Crystal; Space group; Method; Remark; Result
Tl3YSc2Se6; C2/m; r2SCAN+rVV10; -; "cell volume 638.6 Å³; number of atoms in the cell 24"
orthorhombic molybdenum pentachloride; No. 52; r2SCAN+U+rVV10; -; "cell volume (24 atoms) 593.3 Å³; volume per atom 24.72 Å³"
A15 Mo3Ir; -; PET-OMAD-S (machine-learned potential); -; cell volume (Z = 2) 120.4 Å³
Ta8AgAu3; P1; r²SCAN; -; cell volume (Z = 1) 213.4 Å³
orthorhombic La2AgSi; No. 47; r2SCAN+SOC; -; "cell volume 106.0 Å³; number of formula units Z 1"
tetragonal Fe2Co3Pt; No. 99; SevenNet-0 (machine-learned potential); doubtful: it relaxed to a cell whose proportions differ from the given one's by over 8%; cell volume (6 atoms) 69.92 Å³
tetragonal Zr2Co; No. 140; r2SCAN+D4; -; "cell volume 222.0 Å³; number of formula units Z 4"
HfTi2S5Se; P3m1; LDA; -; cell volume (Z = 1) 169.5 Å³
trigonal SrZrCu2Zn2; No. 164; GAM; -; cell volume (6 atoms) 126.5 Å³
trigonal Nb10S18F3; No. 156; r2SCAN+rVV10; -; "cell volume (31 atoms) 702.5 Å³; volume per atom 22.66 Å³"
tetragonal CaNi4Sb2; No. 140; r²SCAN; -; "cell volume 453.0 Å³; number of atoms in the cell 28; volume per atom 16.18 Å³"
YCuOS; P4/nmm; LDA+U; -; "cell volume 114.5 Å³; number of formula units Z 2"
rhombohedral Ti2GeC; No. 160; HSE06; -; cell volume (hexagonal axes, 12 atoms) 157.9 Å³
ScInN2; Pmc21; HSE06; -; "cell volume 118.7 Å³; number of formula units Z 2"
orthorhombic Ag2CdPbSSe3; No. 38; r²SCAN; -; "cell volume 894.6 Å³; number of atoms in the cell 32"
orthorhombic TaMo6Cr; No. 65; SevenNet-0 (machine-learned potential); -; "cell volume (16 atoms) 252.8 Å³; volume per atom 15.80 Å³"
monoclinic CoPd2NiSi4; No. 6; MACE-MPA-0 (machine-learned potential); -; "cell volume (8 atoms) 106.7 Å³; volume per atom 13.34 Å³"
Pt2CuGe; Cmcm; r²SCAN; -; "cell volume 242.4 Å³; number of formula units Z 4; volume per atom 15.15 Å³"
triclinic Ca4ZnHg3As4; No. 1; PET-MAD-S 1.6+D3(BJ) (machine-learned potential); -; "cell volume 291.9 Å³; number of formula units Z 1"
tetragonal CuZr2Sb3; No. 115; PBEsol; -; "cell volume 128.4 Å³; number of formula units Z 1"
monoclinic Cu2ZnGeTe4; No. 5; PBEsol; -; cell volume (16 atoms) 424.6 Å³
orthorhombic BaAgO2; No. 63; PET-OMAD-S (machine-learned potential); -; "cell volume (16 atoms) 284.0 Å³; volume per atom 17.75 Å³"
orthorhombic Bi4SO3Te2; No. 21; r²SCAN; -; "cell volume 444.4 Å³; number of atoms in the cell 20"
monoclinic Y2Mn3IrSi4; No. 12; PBE; -; cell volume (Z = 4) 637.2 Å³